Ca5Al2P6 (calcium aluminum phosphide) (#55) by HSE06+SOC => undoped carriers of each sign (600 K) 1.2e+15 per cm³, undoped carriers of each sign (900 K) 9.7e+16 per cm³